Simulation summary

At the r2SCAN+U level, MoSnGaO6 in P42nm shows a S_vib(50 K) of 5.4 J/(mol K), a S_vib(100 K) of 29.7 J/(mol K), a S_vib(200 K) of 92.7 J/(mol K), a S_vib(298 K) of 151.2 J/(mol K), a S_vib(600 K) of 282.6 J/(mol K) and a S_vib(1000 K) of 391.5 J/(mol K).
According to DFT (r2SCAN), Cs2CdSe2O6 in R-3m has a S_vib(50 K) of 50 J/(mol K), a S_vib(100 K) of 128 J/(mol K), a S_vib(200 K) of 245 J/(mol K), a S_vib(298 K) of 330 J/(mol K), a S_vib(600 K) of 500 J/(mol K) and a S_vib(1000 K) of 635 J/(mol K).
According to DFT (r2SCAN), KBrF4 (potassium tetrafluorobromate) in I4/mcm has a S_vib(50 K) of 25.8 J/(mol K), a S_vib(100 K) of 69.6 J/(mol K), a S_vib(200 K) of 140.4 J/(mol K), a S_vib(298 K) of 190.8 J/(mol K), a S_vib(600 K) of 288.6 J/(mol K) and a S_vib(1000 K) of 363.6 J/(mol K).
At the DFT (r2SCAN) level, SrHfN2 in P4/nmm shows a S_vib(50 K) of 9.6 J/(mol K), a S_vib(100 K) of 32.0 J/(mol K), a S_vib(200 K) of 71.2 J/(mol K), a S_vib(298 K) of 100.8 J/(mol K), a S_vib(600 K) of 162.8 J/(mol K) and a S_vib(1000 K) of 211.6 J/(mol K).
At the DFT (r2SCAN) level, AlInCu2Se4 in I-4 shows a S_vib(50 K) of 42.4 J/(mol K), a S_vib(100 K) of 112.0 J/(mol K), a S_vib(200 K) of 219.2 J/(mol K), a S_vib(298 K) of 292.0 J/(mol K), a S_vib(600 K) of 427.2 J/(mol K) and a S_vib(1000 K) of 528.0 J/(mol K).
At the r2SCAN+U+rVV10 level, Fe(H2PO4)2·2H2O in P21/c shows a S_vib(50 K) of 21 J/(mol K), a S_vib(100 K) of 71 J/(mol K), a S_vib(200 K) of 174 J/(mol K), a S_vib(298 K) of 262 J/(mol K), a S_vib(600 K) of 483 J/(mol K) and a S_vib(1000 K) of 691 J/(mol K).
According to DFT (r2SCAN), D019 PtCo3 has a S_vib(50 K) of 8.0 J/(mol K), a S_vib(100 K) of 33.6 J/(mol K), a S_vib(200 K) of 83.6 J/(mol K), a S_vib(298 K) of 119.2 J/(mol K), a S_vib(600 K) of 186.0 J/(mol K) and a S_vib(1000 K) of 236.4 J/(mol K).
According to DFT (r2SCAN), ZrSr2O4 in Pbam has a S_vib(50 K) of 9.8 J/(mol K), a S_vib(100 K) of 39.2 J/(mol K), a S_vib(200 K) of 103.6 J/(mol K), a S_vib(298 K) of 156.8 J/(mol K), a S_vib(600 K) of 267.4 J/(mol K) and a S_vib(1000 K) of 353.5 J/(mol K).
According to DFT (r2SCAN), AuCd-type PtMo has a S_vib(50 K) of 4.6 J/(mol K), a S_vib(100 K) of 20.0 J/(mol K), a S_vib(200 K) of 47.0 J/(mol K), a S_vib(298 K) of 65.4 J/(mol K), a S_vib(600 K) of 99.2 J/(mol K) and a S_vib(1000 K) of 124.4 J/(mol K).
According to DFT (r2SCAN), Ni2Mn3 in P4/mmm has a S_vib(50 K) of 7.0 J/(mol K), a S_vib(100 K) of 36.5 J/(mol K), a S_vib(200 K) of 98.0 J/(mol K), a S_vib(298 K) of 142.0 J/(mol K), a S_vib(600 K) of 225.5 J/(mol K) and a S_vib(1000 K) of 288.5 J/(mol K).
According to r2SCAN+U, Co2(OH)3Br (cobalt hydroxybromide) in C2/m has a S_vib(50 K) of 14.4 J/(mol K), a S_vib(100 K) of 47.7 J/(mol K), a S_vib(200 K) of 111.6 J/(mol K), a S_vib(298 K) of 164.7 J/(mol K), a S_vib(600 K) of 280.8 J/(mol K) and a S_vib(1000 K) of 378.0 J/(mol K).
At the DFT (r2SCAN) level, AlPd2 in Pnma shows a S_vib(50 K) of 9.0 J/(mol K), a S_vib(100 K) of 31.8 J/(mol K), a S_vib(200 K) of 70.5 J/(mol K), a S_vib(298 K) of 97.2 J/(mol K), a S_vib(600 K) of 147.6 J/(mol K) and a S_vib(1000 K) of 185.4 J/(mol K).
At the DFT (r2SCAN) level, Nb2Mg3O8 in Cmce shows a S_vib(50 K) of 9 J/(mol K), a S_vib(100 K) of 43 J/(mol K), a S_vib(200 K) of 136 J/(mol K), a S_vib(298 K) of 222 J/(mol K), a S_vib(600 K) of 412 J/(mol K) and a S_vib(1000 K) of 568 J/(mol K).
According to r2SCAN+rVV10, Sr3TeS2 in P-3m1 has a S_vib(50 K) of 26.4 J/(mol K), a S_vib(100 K) of 83.4 J/(mol K), a S_vib(200 K) of 169.2 J/(mol K), a S_vib(298 K) of 225.6 J/(mol K), a S_vib(600 K) of 327.6 J/(mol K) and a S_vib(1000 K) of 403.8 J/(mol K).
According to r2SCAN+rVV10, SnSrOTe in Pnma has a S_vib(50 K) of 25.6 J/(mol K), a S_vib(100 K) of 63.6 J/(mol K), a S_vib(200 K) of 116.4 J/(mol K), a S_vib(298 K) of 152.0 J/(mol K), a S_vib(600 K) of 218.4 J/(mol K) and a S_vib(1000 K) of 268.8 J/(mol K).
According to DFT (r2SCAN), Mg2MnSc2S6 in C2/m has a S_vib(50 K) of 18 J/(mol K), a S_vib(100 K) of 77 J/(mol K), a S_vib(200 K) of 204 J/(mol K), a S_vib(298 K) of 298 J/(mol K), a S_vib(600 K) of 480 J/(mol K) and a S_vib(1000 K) of 618 J/(mol K).